First-principles data

* Co3InSnS2 (R-3m): GW (G0W0 from HSE06) QP renormalization factor Z_VBM 0.74, renormalisation factor Z at the conduction-band minimum 0.69
* Pd3Cu2Au7 (Fmmm): DFT (r2SCAN) per-atom electron population of the occupied Pd(4d) states 9.5, band center ε_4d − EF of occupied Pd states -2.27 eV, per-atom electron population of the occupied Cu(3d) states 9.8, band center ε_3d − EF of occupied Cu states -2.14 eV, per-atom electron population of the occupied Au(5d) states 9.7, band center ε_5d − EF of occupied Au states -4.29 eV
* AgSb (Cmcm): MACE-MPA-0 (machine-learned potential) mean atomic volume 23.5 Å^3/atom
* Cs2TcBr2Cl4 (C2/m): r2SCAN + spin-orbit coupling mL(Cl) with the spin axis along [−0.35 0 1] 0.002 μB, μ_orb of Cl (spins ∥ b) 0.002 μB
* BaSeI (Immm): PET-MAD-S 1.6 (machine-learned potential) min. optical phonon freq. at Γ (imag. as negative) 40.66 cm-1, average κL at 300 K 1.475 W/m-K, mean phonon thermal conductivity κph at 300 K, excluding phonon-isotope scattering 1.478 W/m-K
* Cs2LiRhBr6 (P-3m1): r2SCAN+rVV10 theoretical energy gap 1.73 eV
* Sc2RuInC (P4/mmm), (110) surface, ending in half a plane of Sc over RuInC: DFT (r2SCAN) outward relaxation of surface Sc atoms relative to the slab center -0.10 angstrom
* NaAg2ICl8 (P2/m): r2SCAN+rVV10 formation enthalpy -0.73 eV atom⁻¹
* Ag3CuSe2 (I4132): DFT (r2SCAN) mean Bader charge on silver atoms 0.30 e, mean Bader charge on copper atoms 0.30 e, mean Bader charge on selenium atoms -0.60 e
* ZnSiTeO6 (P-31c): DFT (r2SCAN) main component Vzz of the EFG tensor at Zn -0.75 ×10²¹ V/m², quadrupole asymmetry parameter for zinc 0.00, magnitude of the Zn quadrupole coupling constant 2.22 MHz, highest ν_NQR(Zn) 0.666 MHz, main component Vzz of the EFG tensor at Si 0.59 ×10²¹ V/m², quadrupole asymmetry parameter for silicon 0.00
* AmBrCl (Pnma): r2SCAN+rVV10 nearest-neighbour Am–Cl distance 2.92 angstrom, nearest-neighbour Am–Br distance 3.22 angstrom
* Pd2AuTe4 (C2/m): r2SCAN+rVV10 spectral reflectance R(λ) at 450 nm 60 %, spectral reflectance R(λ) at 550 nm 69 %, spectral reflectance R(λ) at 633 nm 71 %, spectral reflectance R(λ) at 650 nm 71 %
* MgRuPtGa (Pmmm): DFT (r2SCAN) spectral reflectance R(λ) at 450 nm 52 %, spectral reflectance R(λ) at 550 nm 53 %, spectral reflectance R(λ) at 633 nm 49 %, spectral reflectance R(λ) at 650 nm 49 %
* Fr3LaF6 (C2/m): DFT (r2SCAN) mean Bader charge on francium atoms 0.93 e, mean Bader charge on lanthanum atoms 2.31 e, mean Bader charge on fluorine atoms -0.85 e
* Zr2N2O (I4/mmm): DFT (r2SCAN) theoretical energy gap 2.04 eV
* CoTeBr (P21/m): hybrid DFT (HSE06) theoretical energy gap 1.29 eV
* molybdenum-cobalt amorphous alloy (77 at.% Mo and 23 at.% Co): DFT (r2SCAN) (remark: a learned potential made the glass; some cells are partly ordered; this method failed its lab check) κ_lat at T = 300 K 0.82 W/m-K
* ZnCd3Hg2S6 (P1): DFT (r2SCAN) compression modulus 62 GPa
* CaC2O2N2 (R3c): DFT (r2SCAN) clamped-ion dielectric permittivity ε(∞) 3.14, ionic dielectric constant 6.68, refractive index n 1.77, n_max − n_min 0.306, below-gap reflectance 0.078, electronic polarizability volume 7.64 Å³ per formula unit
* PtN2 (Pa-3), O on N's site: r2SCAN with HSE06 band edges no-phonon line energy for hole trapping by the defect in charge state 0 1.50 eV, relaxation energy E_rel (hole capture, initial charge 0) 0.90 eV, avg. phonon energy (h⁺ capture at q = 0) 41 meV, lower bound to the Huang-Rhys S factor for hole capture at a centre in charge state 0 21.8, classical energy barrier for hole capture by multiphonon emission at charge 0 0.10 eV, PL band maximum ħω_max for radiative capture of a VBM hole in charge state 0 0.59 eV
* Zr6PdIn (Pm-3): DFT (r2SCAN) saturation magnetic polarisation Js 0.027 T, spin polarisation at the Fermi level -3 %
* Sr3Pt3Ge (C2/m): DFT (r2SCAN) per-atom electron population of the occupied Pt(5d) states 9.3, band center ε_5d − EF of occupied Pt states -2.99 eV, per-atom electron population of the occupied Ge(4s) states 1.6, band center ε_4s − EF of occupied Ge states -8.86 eV, per-atom electron population of the occupied Ge(4p) states 3.1, band center ε_4p − EF of occupied Ge states -3.57 eV
* Sc3Ni2Zn (P4/mmm): DFT (r2SCAN) main component Vzz of the EFG tensor at Ni 0.05 ×10²¹ V/m², quadrupole asymmetry parameter for nickel 0.00, magnitude of the Ni quadrupole coupling constant 0.186 MHz, highest ν_NQR(Ni) 0.093 MHz, main component Vzz of the EFG tensor at Zn 0.53 ×10²¹ V/m², quadrupole asymmetry parameter for zinc 0.00
* Sn5PSe4 (I4/mmm): r2SCAN+rVV10 mean interband ε″ (800–2500 nm) 20